Computed values

PBEsol+DMFT gives cubic HfNiBi in #216 an electronic heat capacity coefficient γ of 3.969 mJ/(mol K²).
PBEsol+DMFT gives Y2PdCdAl4 in Amm2 an electronic heat capacity coefficient γ of 8.216 mJ/(mol K²).
PBEsol+DMFT predicts that cubic MgPtNiIn in #216 (pressure: 4 GPa) has an electronic heat capacity coefficient γ of 5.576 mJ/(mol K²).
PBEsol+DMFT predicts that tetragonal Fe4PdAl5 in #123 has an electronic heat capacity coefficient γ of 40.70 mJ/(mol K²).
PBEsol+DMFT predicts that hexagonal Mn3N in #187 has an electronic heat capacity coefficient γ of 9.076 mJ/(mol K²).
PBEsol+DMFT predicts that trigonal RhCo3Pt2 in #164 has an electronic heat capacity coefficient γ of 110.28 mJ/(mol K²).
PBEsol+DMFT predicts that tetragonal NbW4 in #87 has an electronic heat capacity coefficient γ of 4.590 mJ/(mol K²).
PBEsol+DMFT gives a 2D sheet of tetragonal Ni5AlSe2 in #139 (N = 2 layers) an electronic heat capacity coefficient γ of 12.352 mJ/(mol K²).
PBEsol+DMFT gives NiAg2In3 in P3m1 an electronic heat capacity coefficient γ of 8.196 mJ/(mol K²).
PBEsol+DMFT predicts that the tetragonal MgZr3Co2 (101) surface in #123 (t_film = 5.9 Å) has an electronic heat capacity coefficient γ of 17.280 mJ/(mol K²).
PBEsol+DMFT predicts that orthorhombic Nb2CoAl3 in #65 has an electronic heat capacity coefficient γ of 17.460 mJ/(mol K²).
PBEsol+DMFT gives trigonal NbPt4S6Se4 in #156 (+2.4% uniaxial deformation along [11-20], cell otherwise fixed) an electronic heat capacity coefficient γ of 9.25 mJ/(mol K²).